Q: What does r2SCAN give for GaMo3Te3 (P63/m)?
A: The cell volume is 348.0 Å³ and the number of atoms in the cell is 14.

Task: estimate the r2SCAN result for orthorhombic GdMoB4 (Pbam).
Answer: cell volume V 257.5 Å³, number of formula units Z 4 and volume per atom 10.73 Å³

Task: estimate the PBE+U result for orthorhombic EuNi3In6 (Pmmn).
Answer: volume of the unit cell (20 atoms) 412.8 Å³ and volume per atom 20.64 Å³

Task: estimate the r2SCAN+U result for CuSiO3 (Pmma).
Answer: cell volume V (Z = 2) 115.6 Å³ and volume per atom 11.56 Å³

Q: What does r2SCAN+U give for W4B6O15 (R3)?
A: The unit cell volume (hexagonal axes, Z = 3) is 888.0 Å³.

Q: What does PET-OMAD-S (machine-learned potential) give for cubic Ti2WAl (Fm-3m)?
A: The unit-cell volume is 248.1 Å³ and the number of atoms in the cell is 16.

Q: What does PET-OMAD-S (machine-learned potential) give for monoclinic Zr2V2Ge3 (C2/m)?
A: The unit cell volume (14 atoms) is 231.8 Å³.

Q: What does HSEsol give for PtAgBi2 (P-3m1)?
A: The volume of the unit cell (Z = 1) is 94.69 Å³.